Computed values

NiMoN2 [P63/mmc]
functional: r²SCAN, harmonic
largest imaginary phonon frequency (r2SCAN, given as negative, 0 if none): 0 cm⁻¹
upper limit of the r2SCAN phonon spectrum: 682 cm⁻¹
mean phonon wavenumber at the r²SCAN level: 397 cm⁻¹
high-to-low edge ratio of the lowest-lying vibrational band gap at the r2SCAN level (1 if no gap opens): 1.34
vibrational zero-point energy at the r²SCAN level: 73.9 meV per atom
harmonic vibrational entropy at 298 K from r2SCAN: 63.6 J/(mol K)